{"formula": "Cd3Hg2Se5", "sg": "No. 119", "xc": "DFT-PBEsol", "cell volume V [Å³]": 570.8, "number of formula units Z": 2, "volume per atom [Å³]": 28.54}
{"formula": "ordered GeSe1.5S0.5", "sg": "No. 42", "xc": "DFT-HSE06", "cell volume V [Å³]": 534.3, "number of atoms in the cell": 24}
{"formula": "CeSi5", "sg": "Immm", "xc": "DFT-PBE", "cell volume V [Å³]": 210.6, "number of atoms in the cell": 12}
{"formula": "Ca2PdSn", "sg": "P4/mmm", "xc": "PET-OMAD-S (machine-learned potential)", "cell volume V [Å³]": 94.95, "number of formula units Z": 1}
{"formula": "half-Heusler titanium nickel stannide", "sg": "No. 216", "xc": "DFT-PBE", "cell volume V (Z = 4) [Å³]": 210.7}
{"formula": "ordered Rb2Al2.5In0.5", "sg": "No. 44", "xc": "DFT-HSE06", "cell volume V (20 atoms) [Å³]": 669.0}
{"formula": "SrLaPd2As2", "sg": "No. 164", "xc": "SevenNet-0 (machine-learned potential)", "cell volume V [Å³]": 140.4, "number of atoms in the cell": 6}
{"formula": "SiGe3", "sg": "No. 160", "xc": "DFT-r2SCAN", "cell volume V (hexagonal axes) [Å³]": 529.0, "number of formula units Z": 6}